{"formula": "PdInBi", "sg": "Cmcm", "xc": "r²SCAN+rVV10", "mean Bader charge on palladium atoms [e]": -0.61, "mean Bader charge on indium atoms [e]": 0.55, "mean Bader charge on bismuth atoms [e]": 0.06}